First-principles data

Calculations on rhombohedral Cd3MgSeTe3 [R3m, #160] with r²SCAN yield a hole mass (harmonic mean over directions) of 0.285 m_e, a shear modulus (Hill average) of 14.30 GPa, a Young's modulus (Hill average) of 38.55 GPa, an energy of mixing from MgCd3Te4 and MgCd3Se4 in the P-43m structure of 10.97 meV/atom, a Poisson's ratio (Hill average) of 0.348 and a longitudinal speed of sound in a polycrystal of 3.445 km/s.

Calculations on CsZnAgS2 [Cmme] with r2SCAN-L (remark: doubtful) yield a hole mass (harmonic mean over directions) of 0.844 m_e.